Calculated properties

[r2SCAN+rVV10] amorphous Zn74Mg26 oxide (remark: a learned potential made the glass): mean Born charge (Mg) = 1.97 e, mean Born charge (O) = -2.00 e, mean Born charge (Zn) = 2.01 e
[r2SCAN+rVV10] glassy (Ta2O5)0.315(Al2O3)0.298(ZrO2)0.387 (remark: a learned potential made the glass): mean Born charge (Al) = 3.12 e, mean Born charge (O) = -2.26 e, mean Born charge (Ta) = 5.61 e, mean Born charge (Zr) = 4.98 e
[r2SCAN+rVV10] amorphous In64Ga23Hf13 oxide (remark: a learned potential made the glass): mean Born charge (Ga) = 2.95 e, mean Born charge (Hf) = 4.92 e, mean Born charge (In) = 3.29 e, mean Born charge (O) = -2.19 e
[r2SCAN+rVV10] glassy (In2O3)0.555(Ga2O3)0.264(SnO2)0.182 (remark: a learned potential made the glass): mean Born charge (Ga) = 2.97 e, mean Born charge (In) = 3.27 e, mean Born charge (O) = -2.09 e, mean Born charge (Sn) = 3.89 e